Calculated properties

[DFT (r2SCAN)] In9Sn2Bi (P4/mmm): lightness (L*) = 94, CIELAB red-green coordinate a* = -1, b* (CIELAB color) = 1, CIELAB chroma = 1
[DFT (PBEsol)] BaMg2AgGe (I4mm), Si substituting for Ge, 1 in 5: energy of substitution = 0.37 eV
[DFT (r2SCAN)] MgZnTe2 (Pmc21), +2.4% biaxial strain in the (100) plane: elastic strain energy = 8.693 meV per atom, mean in-plane stress (negative in compression) = 1.846 GPa
[r²SCAN+rVV10] film of VP(10-10) [P63/mmc] on RbNdSe2(0001) [R-3m] (remark: this method failed a lab check: work of separation): W_sep = 0.30 J/m^2